Task: estimate the r²SCAN+rVV10 result for orthorhombic ScSnSe₃ (Cmc2₁).
Answer: E_exf 15.8 meV Å⁻², E_exf 42 meV atom⁻¹, exfoliation energy E_exf referenced to a more stable stacking sequence 17.1 meV Å⁻², Fermi-level DOS of the isolated layer 0.18 per eV per atom and work function W of the 2D sheet 5.52 eV

Task: estimate the r²SCAN+rVV10 result for monoclinic TiTaTe₄ (C2/m).
Answer: E_exf 22.8 meV Å⁻², E_exf 92 meV atom⁻¹, Fermi-level DOS of the isolated layer 0.51 per eV per atom, work function W of the 2D sheet 4.65 eV and layer height h from lowest to highest nucleus 3.52 Å

Task: estimate the r²SCAN+rVV10 result for tetragonal NiFeTe₂ (P4̄m2).
Answer: E_exf 25.6 meV Å⁻², E_exf 92 meV atom⁻¹, Fermi-level DOS of the isolated layer 0.60 per eV per atom, work function W of the 2D sheet 4.74 eV and single-layer total magnetization 0.70 μB per formula unit

Task: estimate the r²SCAN+rVV10 result for SbTe2 (Cmce).
Answer: E_exf 20.3 meV Å⁻², E_exf 105 meV atom⁻¹, rigid-layer exfoliation energy 30.4 meV Å⁻², Fermi-level DOS of the isolated layer 0.63 per eV per atom and work function W of the 2D sheet 5.19 eV

Q: What does r²SCAN+rVV10 give for monoclinic WMoTe₄ (Cm)?
A: The E_exf is 20.8 meV Å⁻², the E_exf is 76 meV atom⁻¹, the Fermi-level DOS of the isolated layer is 0.14 per eV per atom, the valence–conduction band overlap in the monolayer is 0.07 eV and the work function difference ΔΦ between the two faces of the monolayer is 0.02 eV.

Q: What does r²SCAN+rVV10 give for trigonal Li₂AmBr₆ (P3̄1m)?
A: The E_exf is 11.9 meV Å⁻², the E_exf is 54 meV atom⁻¹ and the monolayer E_vac − E_VBM is 7.24 eV.

Q: What does r²SCAN+rVV10 give for monoclinic Sr₆IrZn (C2/m)?
A: The E_exf is 40.1 meV Å⁻², the E_exf is 273 meV atom⁻¹, the Fermi-level DOS of the isolated layer is 0.66 per eV per atom, the work function W of the 2D sheet is 2.34 eV and the layer height h from lowest to highest nucleus is 3.97 Å.

Q: What does r²SCAN+rVV10 give for monoclinic TaTe₂ (C2/m)?
A: The E_exf is 26.9 meV Å⁻², the E_exf is 106 meV atom⁻¹, the Fermi-level DOS of the isolated layer is 0.53 per eV per atom, the work function W of the 2D sheet is 4.91 eV and the layer height h from lowest to highest nucleus is 3.97 Å.

Task: estimate the r²SCAN+U+rVV10 result for monoclinic Cu₂TiSi₄O₁₂ (C2/m).
Answer: E_exf 15.2 meV Å⁻² and exfoliation energy per unit area without the van der Waals term 2.9 meV Å⁻²

Task: estimate the r²SCAN+rVV10 result for SrCaNiGa (R3m).
Answer: E_exf 45.2 meV Å⁻², E_exf 170 meV atom⁻¹, Fermi-level DOS of the isolated layer 0.94 per eV per atom, work function difference ΔΦ between the two faces of the monolayer 0.25 eV and single-layer total magnetization 0.36 μB per formula unit

Task: estimate the r²SCAN+rVV10 result for monoclinic P (P2/m).
Answer: E_exf 22.4 meV Å⁻², E_exf 83 meV atom⁻¹, exfoliation energy E_exf referenced to a more stable stacking sequence 24.8 meV Å⁻², monolayer E_vac − E_VBM 5.19 eV and 1L electron affinity 4.17 eV